Calculated properties

vdW-DF3-opt2 run on AlIn2PAs2 [Cm] finished: mean atomic volume = 26 A^3/atom
r2SCAN meta-GGA run on K3HF2 [Immm] finished: distance to the convex hull = 4 meV/atom, cohesive energy (E_coh) = 3.15 eV per atom, D_calc = 2.19 g/cm3
r2SCAN meta-GGA run on CuPt3Rh4 [C2/m] finished: density of states at the Fermi energy including spin-orbit interaction = 1.20 per eV per atom, SOC-corrected cohesive energy = 5.07 eV per atom
r2SCAN meta-GGA run on Rh6B2P [C2/m] finished: electric field gradient V_zz at B = 0.72 ×10²¹ V/m², asymmetry parameter η of the B EFG tensor = 0.23, B quadrupolar coupling magnitude = 0.709 MHz, highest nuclear quadrupole resonance frequency of boron = 0.357 MHz, electric field gradient V_zz at P = 4.48 ×10²¹ V/m², asymmetry parameter η of the P EFG tensor = 0.07
HSE06 hybrid DFT run on MnAgLi2Cl6 [P1] finished: largest sphere-integrated Mn moment magnitude = 4.30 μ_B, largest sphere-integrated Ag moment magnitude = 0.32 μ_B
r2SCAN meta-GGA run on lacunar spinel Nb4GaS8 finished: electric field gradient V_zz at Ga = 0.00 ×10²¹ V/m², electric field gradient V_zz at Nb = 3.03 ×10²¹ V/m², asymmetry parameter η of the Nb EFG tensor = 0.00, Nb quadrupolar coupling magnitude = 23.4 MHz, highest nuclear quadrupole resonance frequency of niobium = 3.90 MHz
r2SCAN meta-GGA run on Sc5Zn4Al [P4/mmm] finished: magnetic moment = 0.0 μ_B/atom
r2SCAN meta-GGA run on Sc2AlSi2 [P4/mbm] finished: modulus of rigidity (G) = 80 GPa, E = 193 GPa